{"compound": "hexagonal hafnium diboride(101̄1)", "system": "10.6 Å film", "method": "PET-OMat-S (machine-learned potential)", "surface formation energy [J m-2]": 2.7}
{"compound": "V₂W₄O₁₇", "space_group": "P1, No. 1", "method": "r2SCAN meta-GGA", "crystal density [g cm⁻³]": 5.62, "E_compound − E_competing phases [meV atom⁻¹]": 27, "cohesion energy [eV/atom]": 6.23}
{"compound": "GaAl2P2Sb", "space_group": "I-4m2", "system": "+1% biaxial strain in the (001) plane", "method": "DFT (PBEsol)", "atomic volume [Å3/atom]": 23}
{"compound": "Bi₄Ta₂O₁₁", "space_group": "P1̄, No. 2", "system": "O vacancy defect, site 2i at 0.48 0.45 0.69", "method": "DD-RSH-CAM", "remark": "further charges may be stable", "(+2/0) thermodynamic transition level above the valence band edge [eV]": 3.27, "(+2/0) thermodynamic transition level below the conduction band edge [eV]": 1.40}